First-principles data

When CoPtSe4 (cobalt platinum selenide) (P2/m) is calculated with rVV10, the cell volume V is 121.0 Å³ and the number of formula units Z is 1.

We ran PET-OMAD-S (machine-learned potential) on Pd3PtAs8 (palladium platinum arsenide) (R-3) and found that its cell volume V (hexagonal axes, 36 atoms) is 645.8 Å³.

When CoGeF8 (P2_1/c) is calculated with r²SCAN+U, the cell volume V is 247.0 Å³ and the number of atoms in the cell is 20.

When BaSr2HfSn2O9 (P3m1) is calculated with HSE, the cell volume V (Z = 1) is 206.3 Å³.

We ran SevenNet-0 (machine-learned potential) on MgInAl intermetallic (P4/nmm) (remark: doubtful: it relaxed to a cell whose proportions differ from the given one's by over 8%) and found that its cell volume V is 131.2 Å³ and its number of formula units Z is 2.

When MnCo3B2 (manganese cobalt boride) (Fmm2) is calculated with GGA-PBEsol, the cell volume V (24 atoms) is 205.4 Å³.

When AlRhS3 (aluminum rhodium sulfide) (R3c) is calculated with r²SCAN+rVV10, the cell volume V (hexagonal axes, 30 atoms) is 499.5 Å³ and the volume per atom is 16.65 Å³.

When InGa2N3 (indium gallium nitride) (P3m1) is calculated with PET-OMat-S (machine-learned potential), the cell volume V (6 atoms) is 79.04 Å³.

When zincblende GaSb is calculated with r²SCAN, the cell volume V (8 atoms) is 230.8 Å³.

We ran r²SCAN+U on Sr16V12O39 (strontium vanadium oxide) (P1) and found that its cell volume V is 834.8 Å³ and its number of formula units Z is 1.

When shandite Sn2Rh3S2 (R-3m) is calculated with MACE-MPA-0 (machine-learned potential), the cell volume V (hexagonal axes) is 374.8 Å³ and the number of atoms in the cell is 21.

When AlMoO3 (aluminum molybdenum oxide) (P2_1/m) is calculated with r²SCAN+U, the cell volume V (10 atoms) is 119.2 Å³.

When Mn3B4 (manganese boride) (Immm) is calculated with HSE, the cell volume V is 125.6 Å³ and the number of formula units Z is 2.

When NiZnGaAl intermetallic (F-43m) is calculated with r²SCAN+rVV10, the cell volume V is 210.2 Å³ and the number of atoms in the cell is 16.

We ran GGA-PBEsol on TiTaMoAl intermetallic (P4mm) and found that its cell volume V (4 atoms) is 64.20 Å³.

When MgOsSi (I4mm) is calculated with r²SCAN, the cell volume V (Z = 2) is 87.24 Å³.

When Cs2LaAgI6 (cesium lanthanum silver iodide) (P-3m1) is calculated with GGA-PBEsol, the cell volume V (10 atoms) is 427.9 Å³ and the volume per atom is 42.79 Å³.

We ran GGA-PBEsol on Ba3BPO3 (P6_3/mmc) and found that its cell volume V is 346.1 Å³ and its number of atoms in the cell is 16.

We ran MACE-MPA-0 (machine-learned potential) on PdSb2 (Pa-3) and found that its cell volume V (Z = 4) is 283.5 Å³.

We ran GGA-PBEsol on InGaTe3 (indium gallium telluride) (R32) and found that its cell volume V (hexagonal axes, 30 atoms) is 887.8 Å³.

We ran PW91 on NaCl-type MgSe and found that its cell volume V (Z = 4) is 169.9 Å³ and its volume per atom is 21.24 Å³.

We ran r²SCAN on NaSr2SbO (P4/mmm) and found that its cell volume V (Z = 1) is 123.7 Å³ and its volume per atom is 24.74 Å³.

When Mg2GeSiO6 (R3) is calculated with GGA-PBEsol, the cell volume V (hexagonal axes) is 279.2 Å³ and the number of formula units Z is 3.

We ran GGA-PBEsol on MnFe2Pd3Ni6 (Pm) and found that its cell volume V (12 atoms) is 142.8 Å³ and its volume per atom is 11.90 Å³.